DFT results

Formula & Symmetry & Method & Result \\
\hline
In$_2$MoO$_5$ & C2/c, No. 15 & r2SCAN+U & unit-cell volume (Z = 4) 388.5 Å³ \\
hexagonal gallium monophosphide & - & SCAN & unit cell volume (Z = 2) 80.87 Å³ \\
Ta4GaC2As & P-6m2 & DFT (LDA) & conventional cell volume 110.3 Å³; number of formula units Z 1 \\
Lu2AlGaO6 & Cm & MACE-MPA-0 (machine-learned potential) & cell volume V 236.9 Å³; number of formula units Z 2 \\
gallium antimonate & P3$_1$21, No. 152 & DFT-PBE & conventional cell volume (Z = 3) 296.2 Å³ \\
Mo1 P4 Ti4 W1 & P4/m, No. 83 & r2SCAN-L & cell volume V 142.2 Å³; number of atoms in the cell 10 \\
Ge$_3$SiC & Cm, No. 8 & DFT-r2SCAN & unit cell volume (Z = 4) 348.1 Å³; volume per atom 17.40 Å³ \\
ruthenium monosilicide & P-6m2, No. 187 & SevenNet-l3i5 (machine-learned potential) & unit-cell volume 26.84 Å³; number of atoms in the cell 2 \\